Calculated properties

K2GeF6 [P6_3mc]; r²SCAN; max. longitudinal piezo coefficient e: 0.12 C m⁻²; piezoelectric coefficient d_33 maximized over crystal orientation: 1.9 pC/N; maximum piezoelectric strain constant in shear: 2.3 pC/N; magnitude of the hydrostatic piezoelectric strain constant: 4.1 pC/N; largest longitudinal open-circuit electric field per unit uniaxial stress: 34.8 mV m/N; highest thickness coupling coefficient k_t²: 0.6 %
K2Ag2PuS4 [C2/m]; r²SCAN; mean Bader charge on potassium atoms: 0.83 e; mean Bader charge on silver atoms: 0.31 e; mean Bader charge on plutonium atoms: 1.93 e; mean Bader charge on sulfur atoms: -1.05 e
ZnLa2SiO6 [R-3]; EV93 (remark: doubtful); m_e*: 3.33 m₀
monoclinic double perovskite Sr2InNbO6; r²SCAN; lattice thermal conductivity along the most conductive direction at 300 K (BTE, r2SCAN): 3.79 W/(m·K)
Ta4Zn3 [P6/mmm]; r²SCAN; imaginary part of the dielectric constant due to interband transitions at 3 eV: 13; imaginary part of the dielectric constant due to interband transitions at 5 eV: 10
Rb2MnU2Se6 [C2/m]; r²SCAN+rVV10; magnitude of the Mn quadrupole coupling constant: 7.24 MHz; position of the highest-frequency peak in the manganese NQR spectrum: 1.98 MHz
C16H20S2 [C2221]; r²SCAN+rVV10 shifted to the HSE06 gap; a-axis refractive index at 589 nm: 1.86; refractive index n along [010] at λ = 589 nm: 1.76; refractive index n_c at 589 nm: 1.85
titanite-type CaAlTaO5, Mn substituting for Ta (Mn_Ta); r²SCAN with HSE06 band edges; E(-/2-) - E_VBM: 3.85 eV; E_CBM - E(-/2-): 1.70 eV
Ba2ZnGa2 [C2/m]; r²SCAN; Ga 4p PDOS per atom integrated over occupied states: 3.0; DOS-weighted average of E − E_F over occupied Ga 4p states: -1.65 eV
SnReS4 [P3m1]; rVV10; compression modulus: 49 GPa
ZnTe; r²SCAN+rVV10; elastic stiffness C11: 73.7 GPa; elastic stiffness C12: 41.4 GPa; elastic stiffness C44: 34.0 GPa [lab value: C11 71.3 GPa (cubic), C12 40.8 GPa (zincblende, 298 K), C44 31.2 GPa (300 K)]
Cu2HgSiTe2S2 [C2], Fe on Cu's site; r²SCAN with HSE06 band edges; E(+/0) - E_VBM: 0.82 eV; E_CBM - E(+/0): 0.19 eV
ScGaO3 [P6_3cm]; HSE; calculated direct band gap: 5.11 eV; calculated band gap including spin-orbit coupling: 4.99 eV
LiGdAu2 [P6_3/mmc]; r²SCAN; Gd 5d PDOS at E_F (states/eV/Gd atom): 1.00; Gd 4f PDOS at E_F (states/eV/Gd atom): 0.057; Au 5d PDOS at E_F (states/eV/Au atom): 0.052
Cs2IBr7 [I4/mmm]; r²SCAN+rVV10; energy above the ground-state hull: 50 meV/atom; cohesive energy of the solid: 2.20 eV per atom; D_calc: 3.91 g cm⁻³; energy of formation including the spin-orbit interaction: -0.857 eV per atom
HgCdP4 [Pc]; r²SCAN; compression modulus: 62 GPa
HfLiAu3Hg [Cm]; MACE-MPA-0 (machine-learned potential); compression modulus: 78 GPa
AgPdNpO6 [C2/c]; HSE; calculated bandgap energy: 0.95 eV
Lu2GeO5 [C2/c]; an optimally tuned hybrid (PBE-based); tuned fraction of short-range exact exchange: 29.5 %; spread Ω of the Wannier function used in the optimal tuning: 1.19 Å²
La2Cu3AgGa4 [P-4m2]; r²SCAN; compression modulus: 91 GPa
ZrTi3C2 [P-3m1], P substituting for C (P_C) (next to 6 Ti), 1-in-12 replacement; MS-PBEl; DOS within ~0.4 eV of E_F: 0.737 states/eV per atom
Na2Ti9O19 [C2/m]; r²SCAN; electron effective mass along the b axis: 0.72 m₀; electron m* at 20° relative to the a axis: 11 m₀; electron effective mass in a direction tilted 20 degrees from the perpendicular to the ab plane: 26 m₀
Ti3SnO7 [P21/m]; r²SCAN; Ti 3d PDOS per atom integrated over occupied states: 1.9; centroid of the occupied Ti 3d PDOS (E_VBM = 0): -4.55 eV; Sn 5s PDOS per atom integrated over occupied states: 1.7; centroid of the occupied Sn 5s PDOS (E_VBM = 0): -3.77 eV; Sn 5p PDOS per atom integrated over occupied states: 1.0; centroid of the occupied Sn 5p PDOS (E_VBM = 0): -3.62 eV
K2NaScF6 [I4/m]; r²SCAN; calculated bandgap energy: 7.91 eV
ThNCl [P4/nmm]; r²SCAN; electron eff. mass (ab plane): 0.63 m₀; electron mass parallel to the c-axis: 1.0 m₀
RbSbSeS [P-1]; r²SCAN+rVV10 shifted to the HSE06 gap; calculated optical absorption onset relative to E_g: 0.13 eV; lowest photon energy with direct absorption coefficient α_dir ≥ 10 μm⁻¹: 2.83 eV; α_dir(589 nm): 0.00 per μm; η_max of an ideal 0.5 μm thick solar cell (direct transitions only): 14.0 %
YSc2Au [Immm]; r²SCAN; Sc–Au nearest-neighbor distance: 2.87 Å; Y–Au nearest-neighbor distance: 3.09 Å
Sb4As2Se3 [P-3m1]; r²SCAN+rVV10; elastic shear modulus: 22 GPa; Young's modulus of elasticity: 54 GPa
Cu2HgIn2S5 [Cm]; r²SCAN; Cu 3d PDOS at E_F (states/eV/Cu atom): 0.011; Hg 5d PDOS at E_F (states/eV/Hg atom): 0.001; In 5s PDOS at E_F (states/eV/In atom): 0.00; In 5p PDOS at E_F (states/eV/In atom): 0.00; S 3p PDOS at E_F (states/eV/S atom): 0.004
C2H6N4Se2 [P2_1/c], under biaxial strain of +1.5% in the (001) plane, other dimensions fixed; HSE06+D3(BJ); calculated bandgap energy: 2.15 eV
AgMn4O8 [P2/m]; r²SCAN; maximum atomic magnetic moment μ_max: 3.12 μ_B; spontaneous magnetization: 0.09 T; energy gain of the FM state over the most stable alternative spin configuration: -32 meV per magnetic atom
Cu5Sn [C2]; GGA-PBEsol; minimum optical phonon frequency ω_min at the Γ point (imaginary modes negative): 79.45 cm^-1